DFT results

DFT-r2SCAN gives Ag5Au3 (I-4m2) an Ag 4d partial density of states at the Fermi level per eV per Ag atom of 0.042 and an Au 5d partial density of states at the Fermi level per eV per Au atom of 0.065.

DFT-r2SCAN gives RuRhAlSi (F-43m) a Ru 4d partial density of states at the Fermi level per eV per Ru atom of 0.53, a Rh 4d partial density of states at the Fermi level per eV per Rh atom of 0.34, an Al 3p partial density of states at the Fermi level per eV per Al atom of 0.063 and a Si 3p partial density of states at the Fermi level per eV per Si atom of 0.082.

DFT-r2SCAN predicts that Sc6Ir5Ge (Immm) has a Sc 3d partial density of states at the Fermi level per eV per Sc atom of 0.12, an Ir 5d partial density of states at the Fermi level per eV per Ir atom of 0.32, a Ge 4s partial density of states at the Fermi level per eV per Ge atom of 0.087 and a Ge 4p partial density of states at the Fermi level per eV per Ge atom of 0.26.

DFT-r2SCAN gives WNi5Rh2 (C2/m) a W 5d partial density of states at the Fermi level per eV per W atom of 0.43, a Ni 3d partial density of states at the Fermi level per eV per Ni atom of 0.98 and a Rh 4d partial density of states at the Fermi level per eV per Rh atom of 0.83.

DFT-r2SCAN predicts that La3Ir2Ga9 (Immm) has a La 5d partial density of states at the Fermi level per eV per La atom of 0.67, a La 4f partial density of states at the Fermi level per eV per La atom of 0.070, an Ir 5d partial density of states at the Fermi level per eV per Ir atom of 0.59, a Ga 4s partial density of states at the Fermi level per eV per Ga atom of 0.029 and a Ga 4p partial density of states at the Fermi level per eV per Ga atom of 0.22.

DFT-r2SCAN gives La2PdIn (P4/mmm) a La 5d partial density of states at the Fermi level per eV per La atom of 0.96, a La 4f partial density of states at the Fermi level per eV per La atom of 0.096, a Pd 4d partial density of states at the Fermi level per eV per Pd atom of 0.12, an In 5s partial density of states at the Fermi level per eV per In atom of 0.034 and an In 5p partial density of states at the Fermi level per eV per In atom of 0.48.

DFT-r2SCAN predicts that YAl11 (I41/amd) has an Y 4d partial density of states at the Fermi level per eV per Y atom of 0.65 and an Al 3p partial density of states at the Fermi level per eV per Al atom of 0.25.

DFT-r2SCAN gives Nb6PtAu (Pm-3) a Nb 4d partial density of states at the Fermi level per eV per Nb atom of 1.39, a Pt 5d partial density of states at the Fermi level per eV per Pt atom of 0.57 and an Au 5d partial density of states at the Fermi level per eV per Au atom of 0.27.

DFT-r2SCAN predicts that Sr6Ag2In (Immm) has a Sr 4d partial density of states at the Fermi level per eV per Sr atom of 0.62, an Ag 4d partial density of states at the Fermi level per eV per Ag atom of 0.027, an In 5s partial density of states at the Fermi level per eV per In atom of 0.017 and an In 5p partial density of states at the Fermi level per eV per In atom of 1.08.

r2SCAN+rVV10 gives UOBr (R-3m) a U 6d partial density of states at the Fermi level per eV per U atom of 0.011, a U 5f partial density of states at the Fermi level per eV per U atom of 0.13, an O 2p partial density of states at the Fermi level per eV per O atom of 0.002 and a Br 4p partial density of states at the Fermi level per eV per Br atom of 0.002.

DFT-r2SCAN predicts that ZrPtGa2 (Cmcm) has a Zr 4d partial density of states at the Fermi level per eV per Zr atom of 0.74, a Pt 5d partial density of states at the Fermi level per eV per Pt atom of 0.21, a Ga 4s partial density of states at the Fermi level per eV per Ga atom of 0.018 and a Ga 4p partial density of states at the Fermi level per eV per Ga atom of 0.13.

DFT-r2SCAN gives YTaPd6 (P4/mmm) an Y 4d partial density of states at the Fermi level per eV per Y atom of 0.043, a Ta 5d partial density of states at the Fermi level per eV per Ta atom of 1.52 and a Pd 4d partial density of states at the Fermi level per eV per Pd atom of 0.11.